Simulation summary

With DFT (PBEsol), we obtain for InN [F-43m] a volume of the unit cell (8 atoms) of 123.5 Å³ and a volume per atom of 15.44 Å³.

With DFT (PBE), we obtain for MgGeN2 [P3m1] a unit cell volume (Z = 1) of 49.73 Å³.

Calculations on monoclinic Rb2KI3Br6 [No. 12] with PET-OMAD-S (machine-learned potential) yield a cell volume V of 865.3 Å³ and a number of atoms in the cell of 24.

With r2SCAN meta-GGA, we obtain for orthorhombic PbReO4Cl [No. 31] a unit cell volume of 243.9 Å³, a number of atoms in the cell of 14 and a volume per atom of 17.42 Å³.

With DFT-LDA, we obtain for tetragonal lead copper zinc oxide (Pb2CuZnO4) [No. 123] a unit cell volume (Z = 1) of 120.3 Å³.

With r2SCAN+rVV10, we obtain for Pb3SbTe2 [Immm] a volume of the unit cell (Z = 2) of 396.6 Å³ and a volume per atom of 33.05 Å³.

With r2SCAN+rVV10, we obtain for Mg2ZnS3 [P-3m1] a unit cell volume (Z = 1) of 102.0 Å³.

Calculations on chalcopyrite CuGaTe2 [I-42d] with r2SCAN meta-GGA yield a unit-cell volume of 437.2 Å³ and a number of formula units Z of 4.

With DFT (PBEsol), we obtain for tetragonal cadmium indium sulfide (CdIn2S4) [No. 87] a unit cell volume of 351.6 Å³, a number of formula units Z of 2 and a volume per atom of 25.12 Å³.

With DFT-LDA, we obtain for rhombohedral barium hafnium antimonide (BaHfSb2) [No. 166] a cell volume (hexagonal axes) of 359.8 Å³, a number of formula units Z of 3 and a volume per atom of 29.98 Å³.

Calculations on orthorhombic Na2GeBr4 [No. 65] with PET-OMat-S (machine-learned potential) yield a cell volume V (Z = 2) of 433.6 Å³.

With r2SCAN meta-GGA, we obtain for orthorhombic W-Ir-Zn compound WIr2Zn [No. 25] a unit-cell volume of 57.92 Å³ and a number of formula units Z of 1.

Calculations on orthorhombic PbB4O7 [No. 31] with r2SCAN meta-GGA yield a unit-cell volume (24 atoms) of 205.7 Å³.

With MACE-MPA-0 (machine-learned potential), we obtain for rhombohedral cadmium zinc sulfide (CdZn5S6) [No. 160] a unit cell volume (hexagonal axes, 36 atoms) of 761.0 Å³.

With vdW-DF-cx, we obtain for monoclinic magnesium zinc oxide (MgZn5O6) [No. 8] a conventional cell volume (24 atoms) of 288.2 Å³.

Calculations on Sn3Si5 [I-42m] with GFN1-xTB (tight binding) yield a volume of the unit cell (16 atoms) of 408.7 Å³.

With DFT (PBEsol), we obtain for monoclinic magnesium manganese selenide (Mg2MnSe3) [No. 12] a unit cell volume of 237.1 Å³ and a number of formula units Z of 2.

Calculations on orthorhombic ScB3C [No. 65] with r2SCAN meta-GGA yield a cell volume (Z = 4) of 197.2 Å³.

Calculations on ZrSnGe [Cmcm] with r2SCAN meta-GGA yield a volume of the conventional unit cell (156 atoms) of 3551 Å³.

With r2SCAN meta-GGA, we obtain for monoclinic samarium mercury silicide (Sm7Hg6Si2) [No. 10] a unit-cell volume (15 atoms) of 383.9 Å³.

Calculations on monoclinic MgPtO2(OH)2 [No. 15] with r2SCAN meta-GGA yield a volume of the unit cell of 306.2 Å³, a number of atoms in the cell of 32 and a volume per atom of 9.570 Å³.

Calculations on hexagonal tungsten nitride (W2N) [No. 194] with BLYP yield a conventional cell volume of 76.39 Å³ and a number of formula units Z of 2.

Calculations on rhombohedral Al2C3N6 [No. 167] with HSE06 hybrid DFT yield a volume of the conventional unit cell (hexagonal axes, 66 atoms) of 704.8 Å³.

With HSE06 hybrid DFT, we obtain for tetragonal lanthanum yttrium niobium oxide (LaYNb2O8) [No. 82] a volume of the conventional unit cell of 316.8 Å³ and a number of formula units Z of 2.

With r2SCAN meta-GGA, we obtain for thortveitite-type Cd2As2O7 a unit cell volume of 302.7 Å³, a number of atoms in the cell of 22 and a volume per atom of 13.76 Å³.

With r2SCAN+rVV10, we obtain for rhombohedral lithium promethium telluride (LiPmTe2) [No. 166] a cell volume V (hexagonal axes, Z = 3) of 356.8 Å³ and a volume per atom of 29.73 Å³.

With r2SCAN meta-GGA, we obtain for orthorhombic Co-Ga compound Co5Ga6 [No. 71] a unit cell volume of 269.7 Å³ and a number of atoms in the cell of 22.

Calculations on tetragonal ordered WTiGe1.5Si2.5 [No. 99] with HSEsol yield a cell volume (12 atoms) of 167.6 Å³.

Calculations on hexagonal V3Hf3GeSi2 [No. 189] with DFT (PBEsol) yield a unit-cell volume (Z = 1) of 148.1 Å³.

With PET-OMAD-S (machine-learned potential), we obtain for CaHfAu8Sb4 [C2/m] a cell volume V (28 atoms) of 575.6 Å³ and a volume per atom of 20.56 Å³.

With r2SCAN meta-GGA, we obtain for CeNiSi [I41md] a unit cell volume (12 atoms) of 224.2 Å³.

With r2SCAN+U, we obtain for monoclinic MoSi2O7 [No. 8] a volume of the conventional unit cell (Z = 4) of 624.4 Å³.